Simulation summary

r2SCAN+rVV10 shifted to the HSE06 gap run on Mg2BaAs2 (Pnma) finished: refractive index at long wavelengths = 2.86, electronic permittivity = 8.19, refractive index at 589 nm = 3.33, birefringence at long wavelengths = 0.088, birefringence at 589 nm = 0.064, onset of direct absorption at 1 per μm = 2.22 eV
r2SCAN shifted to the HSE06 gap run on K2PtF8 (C2/m) finished: refractive index at long wavelengths = 1.60, electronic permittivity = 2.56, refractive index at 589 nm = 1.65, birefringence at long wavelengths = 0.155, birefringence at 589 nm = 0.230, onset of direct absorption at 1 per μm = 1.67 eV
r2SCAN shifted to the HSE06 gap run on koechlinite (MoBi2O6) finished: refractive index at long wavelengths = 2.39, electronic permittivity = 5.72, refractive index at 589 nm = 2.49, birefringence at long wavelengths = 0.090, birefringence at 589 nm = 0.115, Abbe number = 18
r2SCAN+U shifted to the HSE06 gap run on Ba2NiP2O8 (P2_1/c) finished: refractive index at long wavelengths = 1.68, electronic permittivity = 2.84, refractive index at 589 nm = 1.70, birefringence at long wavelengths = 0.010, birefringence at 589 nm = 0.011, Abbe number = 64
r2SCAN shifted to the HSE06 gap run on Cd2Na2O3 (P2_1/c) finished: refractive index at long wavelengths = 2.01, electronic permittivity = 4.06, refractive index at 589 nm = 2.26, birefringence at long wavelengths = 0.127, birefringence at 589 nm = 0.355, onset of direct absorption at 1 per μm = 1.54 eV
r2SCAN+U shifted to the HSE06 gap run on Co2CrV3(PO4)6 (P1) finished: refractive index at long wavelengths = 1.98, electronic permittivity = 3.90, refractive index at 589 nm = 1.68, birefringence at long wavelengths = 0.175, birefringence at 589 nm = 0.258, onset of direct absorption at 1 per μm = 1.51 eV
r2SCAN shifted to the HSE06 gap run on HfInCuSe2S (Cmcm) finished: refractive index at long wavelengths = 3.33, electronic permittivity = 11.1, refractive index at 589 nm = 3.76, birefringence at long wavelengths = 0.150, birefringence at 589 nm = 0.561, onset of direct absorption at 1 per μm = 1.36 eV
r2SCAN+rVV10 shifted to the HSE06 gap run on TiSc2Cs2S6 (C2/m) finished: refractive index at long wavelengths = 2.43, electronic permittivity = 5.92, refractive index at 589 nm = 2.77, birefringence at long wavelengths = 0.236, birefringence at 589 nm = 0.481, onset of direct absorption at 1 per μm = 2.34 eV
r2SCAN shifted to the HSE06 gap run on Ca3In2Se6O18 (R-3c) finished: refractive index at long wavelengths = 1.82, electronic permittivity = 3.30, refractive index at 589 nm = 1.85, birefringence at long wavelengths = 0.106, birefringence at 589 nm = 0.114, Abbe number = 38
r2SCAN+rVV10 shifted to the HSE06 gap run on URa3Se7 (Imm2) finished: refractive index at long wavelengths = 2.41, electronic permittivity = 5.81, refractive index at 589 nm = 2.73, birefringence at long wavelengths = 0.120, birefringence at 589 nm = 0.416, onset of direct absorption at 1 per μm = 1.97 eV
r2SCAN shifted to the HSE06 gap run on IrBaK2O5 (Immm) finished: refractive index at long wavelengths = 2.30, electronic permittivity = 5.29, refractive index at 589 nm = 2.84, birefringence at long wavelengths = 0.252, birefringence at 589 nm = 0.929, onset of direct absorption at 1 per μm = 2.10 eV
r2SCAN shifted to the HSE06 gap run on EuSbO2Br (Cmcm) finished: refractive index at long wavelengths = 2.10, electronic permittivity = 4.42, refractive index at 589 nm = 2.24, birefringence at long wavelengths = 0.070, birefringence at 589 nm = 0.082, onset of direct absorption at 1 per μm = 2.40 eV
r2SCAN shifted to the HSE06 gap run on NpPaNa2N4 (P2/m) finished: refractive index at long wavelengths = 2.48, electronic permittivity = 6.14, refractive index at 589 nm = 2.71, birefringence at long wavelengths = 0.586, birefringence at 589 nm = 0.784, onset of direct absorption at 1 per μm = 2.52 eV
r2SCAN+rVV10 shifted to the HSE06 gap run on K6GeBr8 (R-3) finished: refractive index at long wavelengths = 1.79, electronic permittivity = 3.19, refractive index at 589 nm = 1.84, birefringence at long wavelengths = 0.002, birefringence at 589 nm = 0.003, Abbe number = 21
r2SCAN shifted to the HSE06 gap run on Y3ONTe2 (Pnma) finished: refractive index at long wavelengths = 2.67, electronic permittivity = 7.11, refractive index at 589 nm = 3.11, birefringence at long wavelengths = 0.100, birefringence at 589 nm = 0.683, onset of direct absorption at 1 per μm = 2.04 eV
r2SCAN+U shifted to the HSE06 gap run on VNiO4 (Imma) finished: refractive index at long wavelengths = 2.66, electronic permittivity = 7.10, refractive index at 589 nm = 2.99, birefringence at long wavelengths = 0.657, birefringence at 589 nm = 0.901, onset of direct absorption at 1 per μm = 2.40 eV
r2SCAN+U+rVV10 shifted to the HSE06 gap run on VLiNa2Br6 (R3) finished: refractive index at long wavelengths = 1.90, electronic permittivity = 3.60, refractive index at 589 nm = 1.99, birefringence at long wavelengths = 0.010, birefringence at 589 nm = 0.026, onset of direct absorption at 1 per μm = 2.62 eV
r2SCAN+rVV10 shifted to the HSE06 gap run on NpPbRbCl6 (P-31c) finished: refractive index at long wavelengths = 1.70, electronic permittivity = 2.88, refractive index at 589 nm = 1.72, birefringence at long wavelengths = 0.020, birefringence at 589 nm = 0.019, Abbe number = 38
r2SCAN+rVV10 shifted to the HSE06 gap run on PuHg2CsBr8 (P-1) finished: refractive index at long wavelengths = 1.87, electronic permittivity = 3.51, refractive index at 589 nm = 1.92, birefringence at long wavelengths = 0.147, birefringence at 589 nm = 0.162, Abbe number = 24
r2SCAN+rVV10 shifted to the HSE06 gap run on SrI2 (Pbca) finished: refractive index at long wavelengths = 1.97, electronic permittivity = 3.87, refractive index at 589 nm = 2.02, birefringence at long wavelengths = 0.013, birefringence at 589 nm = 0.013, Abbe number = 24 [observed: SrI2 (Pbca): refractive index = 2.05 (at 435 nm, Eu-doped scintillator, at emission maximum)]
r2SCAN+rVV10 shifted to the HSE06 gap run on P2Se (C2/m) finished: refractive index at long wavelengths = 2.83, electronic permittivity = 7.99, refractive index at 589 nm = 3.22, birefringence at long wavelengths = 0.570, birefringence at 589 nm = 0.617, onset of direct absorption at 1 per μm = 1.98 eV
r2SCAN+U shifted to the HSE06 gap run on AlFeF6 (P-31c) finished: refractive index at long wavelengths = 1.50, electronic permittivity = 2.25, refractive index at 589 nm = 1.51, birefringence at long wavelengths = 0.017, birefringence at 589 nm = 0.019, Abbe number = 48
r2SCAN shifted to the HSE06 gap+SOC run on K6PbI8 (Fm-3m) finished: refractive index at long wavelengths = 1.85, electronic permittivity = 3.43, refractive index at 589 nm = 1.93, Abbe number = 13, onset of direct absorption at 1 per μm = 3.59 eV, calculated onset above band gap = 0.16 eV
r2SCAN+rVV10 shifted to the HSE06 gap run on Li2GeAt4 (C2/m) finished: refractive index at long wavelengths = 2.69, electronic permittivity = 7.24, refractive index at 589 nm = 3.15, birefringence at long wavelengths = 0.060, birefringence at 589 nm = 0.228, onset of direct absorption at 1 per μm = 2.20 eV